Task: estimate the r2SCAN+rVV10 result for KAgCu₂Te₂ (space group C2/m).
Answer: unit cell volume 579.1 Å³ and number of formula units Z 4